Compound  Symmetry  Method  Result
tetragonal MnCoRhSb  P4/nmm, #129  DFT-r2SCAN  cell volume (Z = 2) 116.2 Å³
tetragonal Bi<sub>4</sub>NiCoO<sub>8</sub>  P4/n, #85  r2SCAN+U  cell volume 421.1 Å³; number of atoms in the cell 28
CaZrO3  R3c  DFT-r2SCAN  cell volume (hexagonal axes, 30 atoms) 397.5 Å³
rhombohedral Ge<sub>9</sub>C  R3m, #160  DFT-PBEsol  cell volume (hexagonal axes, 30 atoms) 619.6 Å³